Simulation summary

formula; symmetry; case; theory; remark; result
Ca2LaTaO6; No. 7; -; HSE; -; BTE-calculated κ_latt in the direction of easiest heat flow at room temperature (DFT-HSE06) 1.68 W m⁻¹ K⁻¹
GaSiO3; No. 162; temperature: 300; HSE; -; "BTE-calculated κ_latt in the direction of easiest heat flow at room temperature (DFT-HSE06) 28.23 W m⁻¹ K⁻¹; average isotopically pure lattice thermal conductivity at room temperature (BTE, HSE06) 28.08 W m⁻¹ K⁻¹; Γ_4ph/Γ_total of heat-carrying modes (300 K, BTE, HSE06) 3.3 %; Λ at κ_cum/κL = 0.5 (HSE06 phonon BTE, 300 K) 285.6 nm; lattice contribution to the a-axis thermal conductivity at room temperature (HSE06 + BTE) 27.60 W m⁻¹ K⁻¹; κL along b at room temperature (BTE, HSE06) 27.60 W m⁻¹ K⁻¹"
CuGa2AsSe2; I-4m2; temperature: 300; HSE; -; "BTE-calculated κ_latt in the direction of easiest heat flow at room temperature (DFT-HSE06) 9.78 W m⁻¹ K⁻¹; average isotopically pure lattice thermal conductivity at room temperature (BTE, HSE06) 8.73 W m⁻¹ K⁻¹; Γ_4ph/Γ_total of heat-carrying modes (300 K, BTE, HSE06) 13.5 %; Λ at κ_cum/κL = 0.5 (HSE06 phonon BTE, 300 K) 123.9 nm; lattice contribution to the a-axis thermal conductivity at room temperature (HSE06 + BTE) 9.78 W m⁻¹ K⁻¹; κL along b at room temperature (BTE, HSE06) 9.78 W m⁻¹ K⁻¹"
Sr3AlN3; No. 176; -; HSE; -; "BTE-calculated κ_latt in the direction of easiest heat flow at room temperature (DFT-HSE06) 6.58 W m⁻¹ K⁻¹; ΔκL/κL from natural to isotopically pure composition (HSE06, 300 K) 0.3 %"
GaGeO3; No. 162; -; HSE; -; BTE-calculated κ_latt in the direction of easiest heat flow at room temperature (DFT-HSE06) 28.73 W m⁻¹ K⁻¹
barium antimonate; No. 162; temperature: 300; HSE; -; "BTE-calculated κ_latt in the direction of easiest heat flow at room temperature (DFT-HSE06) 10.87 W m⁻¹ K⁻¹; average isotopically pure lattice thermal conductivity at room temperature (BTE, HSE06) 8.60 W m⁻¹ K⁻¹; Γ_4ph/Γ_total of heat-carrying modes (300 K, BTE, HSE06) 8.2 %; Λ at κ_cum/κL = 0.5 (HSE06 phonon BTE, 300 K) 25.5 nm; lattice contribution to the a-axis thermal conductivity at room temperature (HSE06 + BTE) 10.87 W m⁻¹ K⁻¹; κL along b at room temperature (BTE, HSE06) 10.87 W m⁻¹ K⁻¹"
CaAl9HfO15(BO3); No. 176; temperature: 300; HSE; -; "BTE-calculated κ_latt in the direction of easiest heat flow at room temperature (DFT-HSE06) 7.45 W m⁻¹ K⁻¹; average isotopically pure lattice thermal conductivity at room temperature (BTE, HSE06) 5.62 W m⁻¹ K⁻¹; Γ_4ph/Γ_total of heat-carrying modes (300 K, BTE, HSE06) 3.7 %; Λ at κ_cum/κL = 0.5 (HSE06 phonon BTE, 300 K) 26.7 nm; lattice contribution to the a-axis thermal conductivity at room temperature (HSE06 + BTE) 4.57 W m⁻¹ K⁻¹; κL along b at room temperature (BTE, HSE06) 4.57 W m⁻¹ K⁻¹"
WMo3S8; P63/mmc; temperature: 300; HSE06+D3; -; "BTE-calculated κ_latt in the direction of easiest heat flow at room temperature (DFT-HSE06) 72.67 W m⁻¹ K⁻¹; average isotopically pure lattice thermal conductivity at room temperature (BTE, HSE06) 57.28 W m⁻¹ K⁻¹; Γ_4ph/Γ_total of heat-carrying modes (300 K, BTE, HSE06) 1.3 %; Λ at κ_cum/κL = 0.5 (HSE06 phonon BTE, 300 K) 197.3 nm; lattice contribution to the a-axis thermal conductivity at room temperature (HSE06 + BTE) 72.67 W m⁻¹ K⁻¹; κL along b at room temperature (BTE, HSE06) 72.67 W m⁻¹ K⁻¹"
famatinite InGa3As4; -; -; HSE; -; BTE-calculated κ_latt in the direction of easiest heat flow at room temperature (DFT-HSE06) 23.49 W m⁻¹ K⁻¹
MnV2O5; No. 63; temperature: 300; HSE; without scattering by spins; "BTE-calculated κ_latt in the direction of easiest heat flow at room temperature (DFT-HSE06) 6.86 W m⁻¹ K⁻¹; average isotopically pure lattice thermal conductivity at room temperature (BTE, HSE06) 5.22 W m⁻¹ K⁻¹; lattice contribution to the a-axis thermal conductivity at room temperature (HSE06 + BTE) 6.86 W m⁻¹ K⁻¹; κL along b at room temperature (BTE, HSE06) 3.58 W m⁻¹ K⁻¹; c-axis κl at room temperature obtained by solving the BTE at the HSE06 level 5.20 W m⁻¹ K⁻¹"
CuAl3SiAs4Te; No. 1; temperature: 300; HSE; -; "BTE-calculated κ_latt in the direction of easiest heat flow at room temperature (DFT-HSE06) 15.11 W m⁻¹ K⁻¹; average isotopically pure lattice thermal conductivity at room temperature (BTE, HSE06) 14.78 W m⁻¹ K⁻¹; Γ_4ph/Γ_total of heat-carrying modes (300 K, BTE, HSE06) 8.4 %; Λ at κ_cum/κL = 0.5 (HSE06 phonon BTE, 300 K) 317.2 nm; lattice contribution to the a-axis thermal conductivity at room temperature (HSE06 + BTE) 14.63 W m⁻¹ K⁻¹; κL along b at room temperature (BTE, HSE06) 14.54 W m⁻¹ K⁻¹"
Gd2SnI2; No. 164; temperature: 300; HSE06+D3; without scattering by electrons or spins, k-mesh untested; "BTE-calculated κ_latt in the direction of easiest heat flow at room temperature (DFT-HSE06) 4.88 W m⁻¹ K⁻¹; average isotopically pure lattice thermal conductivity at room temperature (BTE, HSE06) 3.70 W m⁻¹ K⁻¹; lattice contribution to the a-axis thermal conductivity at room temperature (HSE06 + BTE) 4.88 W m⁻¹ K⁻¹; κL along b at room temperature (BTE, HSE06) 4.88 W m⁻¹ K⁻¹; c-axis κl at room temperature obtained by solving the BTE at the HSE06 level 1.21 W m⁻¹ K⁻¹"
CuMg2AlSe4; No. 121; -; HSE; -; BTE-calculated κ_latt in the direction of easiest heat flow at room temperature (DFT-HSE06) 5.18 W m⁻¹ K⁻¹